When HgCdAsBr in P2/m, monoclinic is calculated with r2SCAN+rVV10, the electron effective mass for density of states calculations is 0.20 m₀, the density of states effective mass of holes mdh is 0.79 m₀, the minimum energy separation to the next conduction band for states near the CBM is 0.94 eV, the lightest principal electron mass is 0.12 m₀, the m*e along the heaviest axis is 0.33 m₀ and the energy separation between the CBM and the opposite-spin conduction band edge is 0.00 eV.
When Ba2SbH in R-3m is calculated with r2SCAN+rVV10, the electron effective mass for density of states calculations is 1.32 m₀, the density of states effective mass of holes mdh is 0.30 m₀, the minimum energy separation to the next conduction band for states near the CBM is 1.11 eV, the lightest principal electron mass is 0.44 m₀, the m*e along the heaviest axis is 0.65 m₀ and the energy separation between the CBM and the opposite-spin conduction band edge is 0.00 eV.
We ran a calculation of effective masses (r2SCAN on HSE06's structure, without spin-orbit coupling) on La₃CdAlS₇ (lanthanum cadmium aluminum sulfide) in P6₃, hexagonal and found that its electron effective mass for density of states calculations is 1.99 m₀, its density of states effective mass of holes mdh is 4.14 m₀, its avg. mh* is 2.42 m₀, its minimum energy separation to the next conduction band for states near the CBM is 0.19 eV, its lightest principal electron mass is 1.02 m₀ and its m*e along the heaviest axis is 2.52 m₀.
We ran r2SCAN+rVV10 on GeAs₂O₇ in P1̄, triclinic and found that its electron effective mass for density of states calculations is 0.45 m₀, its density of states effective mass of holes mdh is 6.93 m₀, its minimum energy separation to the next conduction band for states near the CBM is 1.97 eV, its lightest principal electron mass is 0.43 m₀, its m*e along the heaviest axis is 0.49 m₀ and its energy separation between the CBM and the opposite-spin conduction band edge is 0.00 eV.